DFT results

DFT (r2SCAN) gives SrCa8Mg4 (I4/mmm) an energy above hull of 49 meV/atom, a cohesive energy of 1.96 eV/atom, a states at Fermi level of 0.86 per eV per atom, an unenhanced Sommerfeld coefficient of 26.4 mJ/(mol K²) and a density of 1.73 g/cm³.
DFT (r2SCAN) predicts that Ca5LaIn4 (P4/mmm) has an energy above hull of 103 meV/atom, a cohesive energy of 2.84 eV/atom, a states at Fermi level of 0.68 per eV per atom, an unenhanced Sommerfeld coefficient of 16.0 mJ/(mol K²) and a density of 4.30 g/cm³.
DFT (r2SCAN) predicts that LaYPd5Ge2 (P4/mmm) has an energy above hull of 62 meV/atom, a cohesive energy of 4.86 eV/atom, a states at Fermi level of 0.37 per eV per atom, an unenhanced Sommerfeld coefficient of 7.83 mJ/(mol K²) and a density of 9.06 g/cm³.
DFT (r2SCAN) gives NiRh3Al4 (P4/mmm) an energy above hull of 13 meV/atom, a cohesive energy of 5.45 eV/atom, a states at Fermi level of 0.38 per eV per atom, an unenhanced Sommerfeld coefficient of 7.20 mJ/(mol K²) and a density of 7.67 g/cm³.
DFT (r2SCAN) gives Pr2Sm3NpN6 (C2/m) an energy above hull of 0.0 meV/atom, a states at Fermi level of 0.19 per eV per atom, an unenhanced Sommerfeld coefficient of 5.3 mJ/(mol K²), a density of 8.90 g/cm³, a net moment without 4f moments of 0.00 μB per formula unit and a formation energy with spin-orbit coupling of -1.646 eV/atom.
DFT (r2SCAN) gives Yb7Co4InGe12 (P4/m) an energy above hull of 0.0 meV/atom, a cohesive energy of 3.99 eV/atom, a states at Fermi level of 0.80 per eV per atom, an unenhanced Sommerfeld coefficient of 45.1 mJ/(mol K²), a density of 9.12 g/cm³ and a formation energy with spin-orbit coupling of -0.589 eV/atom.
DFT (r2SCAN) predicts that W2Ir3Ga (P4/mmm) has an energy above hull of 12 meV/atom, a cohesive energy of 7.05 eV/atom, a states at Fermi level of 0.31 per eV per atom, an unenhanced Sommerfeld coefficient of 4.32 mJ/(mol K²), a density of 19.33 g/cm³ and a formation energy with spin-orbit coupling of -0.339 eV/atom.
DFT (r2SCAN) gives NbV8W3 (P3m1) an energy above hull of 25 meV/atom, a cohesive energy of 5.69 eV/atom, a states at Fermi level of 0.54 per eV per atom, an unenhanced Sommerfeld coefficient of 15.4 mJ/(mol K²), a density of 10.16 g/cm³ and a formation energy with spin-orbit coupling of -0.037 eV/atom.
r²SCAN+rVV10 gives Ba4Sb2N (I4/mmm) an energy above hull of 85 meV/atom, a cohesive energy of 3.86 eV/atom, a states at Fermi level of 0.45 per eV per atom, an unenhanced Sommerfeld coefficient of 7.35 mJ/(mol K²), a density of 5.27 g/cm³ and a formation energy with spin-orbit coupling of -1.108 eV/atom.
DFT (r2SCAN) gives Nb3Mn8Al (Cm) an energy above hull of 28 meV/atom, a cohesive energy of 4.14 eV/atom, a states at Fermi level of 0.71 per eV per atom, an unenhanced Sommerfeld coefficient of 20.2 mJ/(mol K²) and a density of 7.22 g/cm³.
DFT (r2SCAN) predicts that LaZnGa3 (I-4m2) has an energy above hull of 0.0 meV/atom, a cohesive energy of 3.37 eV/atom, a states at Fermi level of 0.21 per eV per atom, an unenhanced Sommerfeld coefficient of 2.45 mJ/(mol K²) and a density of 6.93 g/cm³.
r²SCAN+rVV10 predicts that BaAu2InS4 (I222) has an energy above hull of 57 meV/atom, a cohesive energy of 3.98 eV/atom, a states at Fermi level of 0.32 per eV per atom, an unenhanced Sommerfeld coefficient of 6.00 mJ/(mol K²), a density of 6.67 g/cm³ and a formation energy with spin-orbit coupling of -0.878 eV/atom.
DFT (r2SCAN) gives TlAgO2 (R-3m) an energy above hull of 0.0 meV/atom, a cohesive energy of 3.21 eV/atom, a states at Fermi level of 0.13 per eV per atom, an unenhanced Sommerfeld coefficient of 1.20 mJ/(mol K²), a density of 8.78 g/cm³ and a formation energy with spin-orbit coupling of -0.527 eV/atom.
DFT (r2SCAN) gives Ti3Si (I-4) an energy above hull of 23 meV/atom, a cohesive energy of 5.19 eV/atom, a states at Fermi level of 0.90 per eV per atom, an unenhanced Sommerfeld coefficient of 8.44 mJ/(mol K²) and a density of 4.38 g/cm³.
r²SCAN+rVV10 predicts that Ba2In2As3 (C2/m) has an energy above hull of 76 meV/atom, a cohesive energy of 3.61 eV/atom, a states at Fermi level of 0.07 per eV per atom, an unenhanced Sommerfeld coefficient of 1.19 mJ/(mol K²) and a density of 5.70 g/cm³.
DFT (r2SCAN) predicts that CaYIrPd (F-43m) has an energy above hull of 77 meV/atom, a cohesive energy of 5.07 eV/atom, a states at Fermi level of 0.15 per eV per atom, an unenhanced Sommerfeld coefficient of 1.44 mJ/(mol K²), a density of 8.75 g/cm³ and a formation energy with spin-orbit coupling of -0.687 eV/atom.
DFT (r2SCAN) gives Ti4AsPN2 (P-6m2) an energy above hull of 90 meV/atom, a cohesive energy of 5.82 eV/atom, a states at Fermi level of 0.26 per eV per atom, an unenhanced Sommerfeld coefficient of 4.88 mJ/(mol K²) and a density of 5.41 g/cm³.
r²SCAN+rVV10 predicts that MnTi4Te8 (C2/m) has an energy above hull of 3 meV/atom, a cohesive energy of 4.13 eV/atom, a states at Fermi level of 0.45 per eV per atom, an unenhanced Sommerfeld coefficient of 13.7 mJ/(mol K²), a density of 6.21 g/cm³ and a formation energy with spin-orbit coupling of -0.803 eV/atom.
DFT (r2SCAN) predicts that ZrCu2Al4 (P21/m) has an energy above hull of 57 meV/atom, a cohesive energy of 4.35 eV/atom, a states at Fermi level of 0.16 per eV per atom, an unenhanced Sommerfeld coefficient of 2.59 mJ/(mol K²) and a density of 5.05 g/cm³.
DFT (r2SCAN) predicts that CrMn (Pm-3m) has an energy above hull of 23 meV/atom, a cohesive energy of 3.34 eV/atom, a states at Fermi level of 0.66 per eV per atom, an unenhanced Sommerfeld coefficient of 3.14 mJ/(mol K²) and a density of 6.30 g/cm³.
DFT (r2SCAN) predicts that Hf2ZrIrAu2Al3 (Amm2) has an energy above hull of 0.0 meV/atom, a cohesive energy of 5.63 eV/atom, a states at Fermi level of 0.43 per eV per atom, an unenhanced Sommerfeld coefficient of 9.00 mJ/(mol K²), a density of 11.51 g/cm³ and a formation energy with spin-orbit coupling of -0.865 eV/atom.
DFT (r2SCAN) predicts that BaSrCa2Ni (P4/mmm) has an energy above hull of 78 meV/atom, a cohesive energy of 2.51 eV/atom, a states at Fermi level of 0.65 per eV per atom, an unenhanced Sommerfeld coefficient of 7.70 mJ/(mol K²) and a density of 3.03 g/cm³.
r²SCAN+U predicts that Ra4YMn3O12 (R-3m) has an energy above hull of 5 meV/atom, a states at Fermi level of 0.60 per eV per atom, an unenhanced Sommerfeld coefficient of 28.2 mJ/(mol K²), a density of 7.75 g/cm³ and a formation energy with spin-orbit coupling of -2.647 eV/atom.
DFT (r2SCAN) gives Mn5Rh6In (Immm) an energy above hull of 6 meV/atom, a cohesive energy of 4.71 eV/atom, a states at Fermi level of 0.59 per eV per atom, an unenhanced Sommerfeld coefficient of 16.6 mJ/(mol K²) and a density of 9.66 g/cm³.